PtInF6 (C2/m); r2SCAN+rVV10; minimum optical phonon frequency ω_min at the Γ point (imaginary modes negative) 63.91 cm⁻¹